With PBE, we obtain for Sr3CrO5 [#140] a volume per atom of 15 A^3/atom.